Computed values

| crystal | symmetry | system | functional | surface ionization potential [eV] |
|---|---|---|---|---|
| GaScBa2O5 (121) surface | Imma | top layer Sc2O3, then O, from the bulk band edges | r2SCAN | 5.26 |
| ZrSrO3 (110) surface | Cmcm | top layer 2 O, then O, from the bulk band edges | r2SCAN | 6.33 |